MgCu2SiTe4 (I-42m); PET-OMAD-S (machine-learned potential); VRH shear modulus G: 17.43 GPa; E_Hill: 46.93 GPa; elastic constant C11: 65.93 GPa; elastic constant C12: 42.90 GPa; elastic constant C13: 44.58 GPa; elastic constant C33: 62.40 GPa
VTi₂Si₂C₅ (No. 156); MACE-MPA-0 (machine-learned potential); VRH shear modulus G: 65.76 GPa; E_Hill: 171.8 GPa; elastic constant C11: 296.1 GPa; elastic constant C12: 134.9 GPa; elastic constant C13: 79.89 GPa; elastic constant C33: 196.7 GPa